{"formula": "SiB3(010) [Imma]/CuInS2(101) [I-42d] interface", "xc": "r2SCAN+rVV10 with HSE06 band edges", "VBM of SiB3 relative to CuInS2 [eV]": -0.359, "CBM of SiB3 relative to CuInS2 [eV]": 0.642}
{"formula": "BeSe(100) [F-43m]/Al2O3(11-23) [R-3c] interface, lattice match 2", "xc": "r2SCAN+rVV10 with HSE06 band edges", "VBM of BeSe relative to Al2O3 [eV]": 3.47, "CBM of BeSe relative to Al2O3 [eV]": -1.39}
{"formula": "Lu2Si2O7(010) [C2/m]/ZnPtF6(12-32) [R-3] interface", "xc": "r2SCAN+rVV10 with HSE06 band edges", "VBM of Lu2Si2O7 relative to ZnPtF6 [eV]": 2.15, "CBM of Lu2Si2O7 relative to ZnPtF6 [eV]": 4.61}
{"formula": "YPtSb(110) [F-43m]/CuInS2(110) [I-42d] interface", "xc": "r2SCAN+rVV10 with HSE06 band edges", "VBM of YPtSb relative to CuInS2 [eV]": 1.20, "CBM of YPtSb relative to CuInS2 [eV]": 0.652}
{"formula": "Sr2Ge(001) [Pnma]/RuGa2(010) [Fddd] interface", "xc": "r2SCAN+rVV10 with HSE06 band edges", "VBM of Sr2Ge relative to RuGa2 [eV]": -0.488, "CBM of Sr2Ge relative to RuGa2 [eV]": -0.294}
{"formula": "AlAs(110) [F-43m]/KAuO2(010) [Pmmm] interface", "xc": "r2SCAN+rVV10 with HSE06 band edges", "VBM of AlAs relative to KAuO2 [eV]": -0.71, "CBM of AlAs relative to KAuO2 [eV]": -1.63}
{"formula": "Fm-3m Na2S(111) on R-3 Te4O9(0001)", "xc": "r2SCAN+rVV10 with HSE06 band edges", "VBM of Na2S relative to Te4O9 [eV]": 1.46, "CBM of Na2S relative to Te4O9 [eV]": 1.43}
{"formula": "CaWO4(001) [I41/a]/Si(110) [Fd-3m] interface, lattice match 4", "xc": "r2SCAN+rVV10 with HSE06 band edges", "VBM of CaWO4 relative to Si [eV]": -4.48, "CBM of CaWO4 relative to Si [eV]": -0.00981}
{"formula": "ZnSiO3(110) [C2/c]/ZnO(10-10) [P63mc] interface", "xc": "r2SCAN+rVV10 with HSE06 band edges", "VBM of ZnSiO3 relative to ZnO [eV]": -1.64, "CBM of ZnSiO3 relative to ZnO [eV]": 1.39}
{"formula": "As2Te3(001) [C2/m]/Bi2Te2Se(0001) [R-3m] interface", "xc": "r2SCAN+rVV10 with HSE06 band edges", "VBM of As2Te3 relative to Bi2Te2Se [eV]": 0.629, "CBM of As2Te3 relative to Bi2Te2Se [eV]": 0.998}
{"formula": "Ba2BiSbO6(11-20) [R-3]/PtAs2(110) [Pa-3] interface", "xc": "r2SCAN+rVV10 with HSE06 band edges", "VBM of Ba2BiSbO6 relative to PtAs2 [eV]": -0.92}
{"formula": "F-43m VFeSb(100) on Fm-3m PbS(100)", "xc": "r2SCAN+rVV10 with HSE06 band edges", "VBM of VFeSb relative to PbS [eV]": -0.00579, "CBM of VFeSb relative to PbS [eV]": 0.996}
{"formula": "Mg2Si(111) [Fm-3m]/VFeSb(110) [F-43m] interface", "xc": "r2SCAN+rVV10 with HSE06 band edges", "VBM of Mg2Si relative to VFeSb [eV]": 0.18, "CBM of Mg2Si relative to VFeSb [eV]": -0.72}
{"formula": "F-43m ScNiSb(110) on P63/m Si3N4(11-20)", "xc": "r2SCAN+rVV10 with HSE06 band edges", "VBM of ScNiSb relative to Si3N4 [eV]": 2.45, "CBM of ScNiSb relative to Si3N4 [eV]": -2.98}
{"formula": "PbS(100) [Fm-3m]/LaAsTe(101) [Pnma] interface", "xc": "r2SCAN+rVV10 with HSE06 band edges", "VBM of PbS relative to LaAsTe [eV]": -0.514, "CBM of PbS relative to LaAsTe [eV]": -0.526}
{"formula": "NaF(100) [Fm-3m]/KInTe2(211) [I4/mcm] interface", "xc": "r2SCAN+rVV10 with HSE06 band edges", "VBM of NaF relative to KInTe2 [eV]": -4.28, "CBM of NaF relative to KInTe2 [eV]": 2.95}
{"formula": "I-42d CuAlSe2(110) on P-4m2 Ga2AsP(100) [zincblende (110)]", "xc": "r2SCAN+rVV10 with HSE06 band edges", "remark": "not checked against measurements", "VBM of CuAlSe2 relative to Ga2AsP [eV]": -0.51, "CBM of CuAlSe2 relative to Ga2AsP [eV]": 0.04}
{"formula": "PtS(101) [P42/mmc]/BaTe3(001) [P-421m] interface", "xc": "r2SCAN+rVV10 with HSE06 band edges", "VBM of PtS relative to BaTe3 [eV]": -0.03, "CBM of PtS relative to BaTe3 [eV]": 0.15}
{"formula": "Y2Si2O7(010) [C2/m]/Mg2Sn(110) [Fm-3m] interface", "xc": "r2SCAN+rVV10 with HSE06 band edges", "VBM of Y2Si2O7 relative to Mg2Sn [eV]": -4.70, "CBM of Y2Si2O7 relative to Mg2Sn [eV]": 1.87}
{"formula": "InP(110) [F-43m]/RbH(100) [Fm-3m] interface, lattice match 3", "xc": "r2SCAN+rVV10 with HSE06 band edges", "VBM of InP relative to RbH [eV]": 1.39, "CBM of InP relative to RbH [eV]": -1.13}
{"formula": "Pm-3m BaZrO3(100) on Fm-3m AgBr(100)", "xc": "r2SCAN+rVV10 with HSE06 band edges", "VBM of BaZrO3 relative to AgBr [eV]": -1.64, "CBM of BaZrO3 relative to AgBr [eV]": 1.10}
{"formula": "C2/m Sc2Si2O7(110) on Fd-3m Si(111)", "xc": "r2SCAN+rVV10 with HSE06 band edges", "VBM of Sc2Si2O7 relative to Si [eV]": -3.93, "CBM of Sc2Si2O7 relative to Si [eV]": 1.34}
{"formula": "CuI(110) [F-43m]/AgInSe2(110) [I-42d] interface", "xc": "HSE06", "remark": "not checked against measurements", "VBM of CuI relative to AgInSe2 [eV]": 0.51, "CBM of CuI relative to AgInSe2 [eV]": 2.17}
{"formula": "ZrO2(101) [P42/nmc]/Th2N2Te(101) [I4/mmm] interface", "xc": "r2SCAN+rVV10 with HSE06 band edges", "VBM of ZrO2 relative to Th2N2Te [eV]": -3.68, "CBM of ZrO2 relative to Th2N2Te [eV]": -0.0312}